Calculated properties

DFT-r2SCAN predicts that BeAl2SiN4 (space group Pna21) has a modulus of rigidity of 150 GPa and a Young's modulus of elasticity of 367 GPa.

In the lab, YAl (Cmcm) shows a density of 3.921 g/cm³ (X-ray density). DFT-r2SCAN predicts that YAl (space group Cmcm) has a modulus of rigidity of 36.8 GPa, a Young's modulus of elasticity of 92.6 GPa, a Poisson's ratio (μ) of 0.26, a crystal density of 3.76 g/cm^3, a bulk modulus of 63.2 GPa and a universal anisotropy index A^U of 1.5.